Computed values

Within r2SCAN+U, Mn3SbP6O24 [R3, no. 146] is found to have a plasma frequency of 0.37 eV, a root mean square (RMS) electron velocity on the Fermi surface of 0.40 ×10⁵ m/s, a figure of merit ρ0λ of 162 ×10⁻¹⁶ Ω m², a minimum plasma energy ħω_p of 0.28 eV, a highest plasma frequency ωp in any direction of 0.50 eV and a figure of merit ρλ along the optimal transport axis of 95.8 ×10⁻¹⁶ Ω m².
Sc4MgPdZn2 [R-3m] was studied in r2SCAN meta-GGA, where its plasma frequency equals 3.79 eV, its root mean square (RMS) electron velocity on the Fermi surface equals 4.05 ×10⁵ m/s, its figure of merit ρ0λ equals 15.3 ×10⁻¹⁶ Ω m², its minimum plasma energy ħω_p equals 3.52 eV, its highest plasma frequency ωp in any direction equals 3.92 eV and its figure of merit ρλ along the optimal transport axis equals 14.6 ×10⁻¹⁶ Ω m².